compound	space group	system	method	shear modulus μ [GPa]	Young's modulus (Y) [GPa]
Ti5Te4	#87	-	r2SCAN	33	86
LiAu5O8	#115	-	r2SCAN	22	62
LaCoGe	P213	-	PBE	20	55
GdFe2Ge2	#139	-	r2SCAN+rVV10	62.1	158
NaSi2As2	#12	-	r2SCAN	19	50
Ag3AuTe2	#7	-	r2SCAN+rVV10	10.6	28.6
ordered Hg0.5Cd0.5Se	#115	-	r2SCAN+rVV10	13	37
V2CrSi3B3	Cmcm	-	PBE	193	451
TiNbRu2	#225	-	PBE	68	185
BeCo2O4	Fd-3m	-	r2SCAN+U	148	371
Ca2Pt2Hg	#71	-	r2SCAN	29	78
NiPd2Be2	#139	-	r2SCAN	86	224
TiFeGe	#189	spin-unpolarized	r2SCAN	81.7	214
Ni6Ge2Si	#189	spin-unpolarized	r2SCAN	55	149
VGa3	I4/mmm	-	PBE	79	192
ScRuGe	P-62m	-	r2SCAN	90	228
Cu2GaSe2I	#115	-	r2SCAN+rVV10	25	65
K2AgCuO4	#47	-	r2SCAN+rVV10	28	72
TbMg6	R-3m	no spin	PBE	15	40
EuPb3	#221	-	r2SCAN	23.3	59
Cs2LiAgPo2	#115	-	r2SCAN+rVV10	7	20
Ti2NiB2	#71	-	r2SCAN	161.2	390
TiBe2H2	#191	-	PBE	106	252
MoOsB	#62	-	r2SCAN	99	271